Computed values

Formula & Symmetry & System & Theory & Remark & Result \\
\hline
Y$_{2}$GeTaN$_{5}$ & Cmc2$_{1}$ & - & HSE06 + spin-orbit coupling & - & σ$_{a}$/τ (undoped, 600 K) 0.00011 ×10¹⁸ per Ω m s; σ$_{a}$/τ (undoped, 900 K) 0.0084 ×10¹⁸ per Ω m s; b-axis electrical conductivity per relaxation time σ/τ of the undoped material at 600 K 2.6e-05 ×10¹⁸ per Ω m s; b-axis electrical conductivity per relaxation time σ/τ of the undoped material at 900 K 0.0020 ×10¹⁸ per Ω m s; c-axis electrical conductivity per relaxation time σ/τ of the undoped material at 600 K 5.6e-05 ×10¹⁸ per Ω m s; c-axis electrical conductivity per relaxation time σ/τ of the undoped material at 900 K 0.0041 ×10¹⁸ per Ω m s \\
Bi$_{2}$Cu$_{2}$O$_{2}$SSe & P4mm & - & r²SCAN+D3(BJ) & doubtful & wavenumber of the lowest-lying optical phonon at the Brillouin zone centre (negative if imaginary) 48.52 cm^-1 \\
Ag$_{2}$ZnAl intermetallic & Cm & - & r2SCAN meta-GGA & - & bandwidth of hyperbolic dispersion 0.00 eV; average interband ε₂ between 800 and 2500 nm 28 \\
GeS$_{2}$ & I$\bar{4}$2d & P$_{\mathrm{S}}$ defect, at the allowed chemical potentials that minimize its formation energy & r²SCAN with HSE06 band edges & - & defect formation energy at mid-gap 1.24 eV \\
strontium tin selenide Sr$_{4}$SnSe$_{5}$ & I4 & (100) surface plane, top layer half a plane of SnSe, then SrSe & r²SCAN+rVV10 & - & surface energy per unit area 0.58 J/m2 \\
magnesium manganese nitride Mg$_{2}$MnN$_{2}$ & Immm & (110) surface plane & r²SCAN+rVV10 & - & surface energy per unit area 1.91 J/m2 \\
copper vanadium oxide Cu$_{2}$V$_{2}$O$_{7}$ & C2/c & - & r2SCAN meta-GGA & - & effective hole mass along the crystallographic c axis 0.94 m0; hole mass along the b-axis 1.6 m0; hole effective mass along a* 9.1 m0 \\
Cd$_{4}$HgSSe$_{4}$ & R3m & fixed HgZn$_{4}$SSe$_{4}$ cell & HSE06 hybrid DFT & - & calculated bandgap 1.32 eV \\